Simulation summary

When wulfenite (PbMoO4) in I41/a is calculated with PBE0, the volume of the conventional unit cell is 363.1 Å³ and the number of formula units Z is 4.